1. Sn3Ge4S3Se4 [R3m, rhombohedral]: SevenNet-l3i5 (machine-learned potential) unit-cell volume (hexagonal axes, 42 atoms) 1035 Å³